{"formula": "Zr-Cu compound Zr2Cu", "sg": "C2/m, no. 12", "xc": "r²SCAN", "elastic stiffness C11 [GPa]": 145, "elastic stiffness C12 [GPa]": 72.8, "elastic stiffness C13 [GPa]": 99.0, "elastic stiffness C22 [GPa]": 155, "elastic stiffness C23 [GPa]": 90.2, "elastic stiffness C33 [GPa]": 170}
{"formula": "Mg-Al compound Mg8Al3", "sg": "P-1, no. 2", "xc": "r²SCAN", "elastic stiffness C45 [GPa]": 1.0, "elastic stiffness C46 [GPa]": -5.0, "elastic stiffness C56 [GPa]": 1.1}
{"formula": "C4H14Al2N2O10P2", "sg": "P21/c, no. 14", "xc": "r2SCAN+rVV10", "elastic stiffness C46 [GPa]": -6.6}
{"formula": "zirconium iron silicide (Zr3Fe2Si3)", "sg": "Cmcm, no. 63", "xc": "r²SCAN", "elastic stiffness C11 [GPa]": 251, "elastic stiffness C12 [GPa]": 133, "elastic stiffness C13 [GPa]": 74.3, "elastic stiffness C22 [GPa]": 228, "elastic stiffness C23 [GPa]": 64.2, "elastic stiffness C33 [GPa]": 301}
{"formula": "calcium palladium germanide (CaPdGe)", "sg": "Imm2, no. 44", "xc": "r²SCAN", "elastic stiffness C44 [GPa]": 40.0, "elastic stiffness C55 [GPa]": 44.9, "elastic stiffness C66 [GPa]": 31.3}
{"formula": "TiNbSe4", "sg": "P2/m", "xc": "r2SCAN+rVV10", "elastic stiffness C11 [GPa]": 128, "elastic stiffness C12 [GPa]": 27.6, "elastic stiffness C13 [GPa]": 10.8, "elastic stiffness C22 [GPa]": 129, "elastic stiffness C23 [GPa]": 11.1, "elastic stiffness C33 [GPa]": 43.8}
{"formula": "Ba(ClO3)2·H2O", "sg": "C2/c, no. 15", "xc": "r²SCAN", "elastic stiffness C11 [GPa]": 53.8, "elastic stiffness C12 [GPa]": 25.8, "elastic stiffness C13 [GPa]": 22.4, "elastic stiffness C22 [GPa]": 42.5, "elastic stiffness C23 [GPa]": 26.8, "elastic stiffness C33 [GPa]": 76.3}
{"formula": "FGeO4P", "sg": "Pnma, no. 62", "xc": "r²SCAN", "elastic stiffness C44 [GPa]": 42.8, "elastic stiffness C55 [GPa]": 75.6, "elastic stiffness C66 [GPa]": 59.5}
{"formula": "Ti-V-Fe compound Ti3VFe2", "sg": "P4/mmm, no. 123", "xc": "r²SCAN", "elastic stiffness C11 [GPa]": 305, "elastic stiffness C12 [GPa]": 72.2, "elastic stiffness C13 [GPa]": 101, "elastic stiffness C33 [GPa]": 300, "elastic stiffness C44 [GPa]": 81.2, "elastic stiffness C66 [GPa]": 71.2}
{"formula": "Sc-Mn-Al compound Sc4Mn3Al16", "sg": "P4/mmm, no. 123", "xc": "r²SCAN", "elastic stiffness C11 [GPa]": 148, "elastic stiffness C12 [GPa]": 54.5, "elastic stiffness C13 [GPa]": 59.5, "elastic stiffness C33 [GPa]": 158, "elastic stiffness C44 [GPa]": 51.1, "elastic stiffness C66 [GPa]": 78.1}
{"formula": "Mg2Al4Si5O18", "sg": "Cccm", "xc": "r²SCAN", "elastic stiffness C44 [GPa]": 46.6, "elastic stiffness C55 [GPa]": 52.2, "elastic stiffness C66 [GPa]": 64.9}
{"formula": "magnesium manganese vanadium oxide (Mg2MnVO6)", "sg": "P1, no. 1", "xc": "r2SCAN+U", "elastic stiffness C24 [GPa]": 26.4, "elastic stiffness C25 [GPa]": -0.7, "elastic stiffness C26 [GPa]": 4.2, "elastic stiffness C34 [GPa]": 12.5, "elastic stiffness C35 [GPa]": -17.9, "elastic stiffness C36 [GPa]": 3.8}
{"formula": "iron nickel antimonide (FeNiSb4)", "sg": "P2/m, no. 10", "xc": "r²SCAN", "elastic stiffness C11 [GPa]": 158, "elastic stiffness C12 [GPa]": 99.0, "elastic stiffness C13 [GPa]": 42.5, "elastic stiffness C22 [GPa]": 85.8, "elastic stiffness C23 [GPa]": 37.6, "elastic stiffness C33 [GPa]": 221}
{"formula": "ScRuSbO6", "sg": "P42nm", "xc": "r²SCAN", "elastic stiffness C11 [GPa]": 270, "elastic stiffness C12 [GPa]": 187, "elastic stiffness C13 [GPa]": 162, "elastic stiffness C33 [GPa]": 416, "elastic stiffness C44 [GPa]": 105, "elastic stiffness C66 [GPa]": 210}
{"formula": "C10H8N2S", "sg": "P-1, no. 2", "xc": "r2SCAN+rVV10", "elastic stiffness C45 [GPa]": -1.5, "elastic stiffness C46 [GPa]": -0.4, "elastic stiffness C56 [GPa]": 0.7}
{"formula": "lanthanum aluminum silicide (La3AlSi2)", "sg": "Pnma, no. 62", "xc": "r²SCAN", "elastic stiffness C11 [GPa]": 112, "elastic stiffness C12 [GPa]": 33.4, "elastic stiffness C13 [GPa]": 33.7, "elastic stiffness C22 [GPa]": 113, "elastic stiffness C23 [GPa]": 27.3, "elastic stiffness C33 [GPa]": 63.9}